Computed values

1. monoclinic Sc3MoN5 (space group No. 10): DFT (r2SCAN) volume of the conventional unit cell 877.0 Å³, number of formula units Z 8, volume per atom 12.18 Å³
2. ZrPtZn (space group Cmcm): r²SCAN+D3(BJ)+SOC cell volume 204.9 Å³, number of atoms in the cell 12
3. NaBaCrF6 (space group P-31c): PBE+U volume of the unit cell (18 atoms) 303.1 Å³, volume per atom 16.84 Å³
4. tetragonal Pt5Ga2Si8 (space group No. 87): DFT (r2SCAN) cell volume (Z = 2) 483.6 Å³
5. monoclinic NbWS2Te2 (space group No. 8): r²SCAN+D3(BJ) conventional cell volume (24 atoms) 540.8 Å³
6. orthorhombic Cs3Ag2O4 (space group No. 63): DFT (r2SCAN) unit cell volume (Z = 4) 821.5 Å³
7. UIrGe (space group P-62m): DFT (r2SCAN) volume of the unit cell 171.8 Å³, number of formula units Z 3
8. tetragonal NaAlSe2 (space group No. 140): DFT (r2SCAN) volume of the conventional unit cell 369.8 Å³, number of atoms in the cell 16
9. Ca2YC6 (space group I4/mmm): DFT (PBEsol) unit cell volume 260.1 Å³, number of atoms in the cell 18, volume per atom 14.45 Å³
10. monoclinic Ho2Al2Ge3 (space group No. 12): DFT (r2SCAN) cell volume (28 atoms) 584.9 Å³, volume per atom 20.89 Å³
11. monoclinic BaCaPtAs2 (space group No. 12): DFT (r2SCAN) cell volume 518.8 Å³, number of formula units Z 4
12. tetragonal Ba4GeP (space group No. 123): DFT (PBEsol) volume of the unit cell 229.1 Å³, number of formula units Z 1